When Au5Ti (space group Cmmm, no. 65) (at a pressure of 20 GPa) is calculated with HSEsol, the calculated band-gap energy is 0.00 eV.

When CH2N4 (space group P1) is calculated with r2SCAN+rVV10 (remark: without LO-TO splitting), the highest optical phonon frequency at Γ is 3286 cm⁻¹.

We ran DFT-r2SCAN on Pt3Co3Ti2 (space group Pmmm, no. 47) and found that its incompressibility is 215 GPa.

We ran DFT-r2SCAN on In4Ag3Ba (space group P4/mmm, no. 123) and found that its incompressibility is 52 GPa.